Within perturbation theory (r2SCAN), TlInS2 (thallium indium disulfide) [#166] (temperature: 600, bands: hse06, carriers: electrons, doping: 19) is found to have an ion-clamped dielectric constant passed to AMSET of 8.8.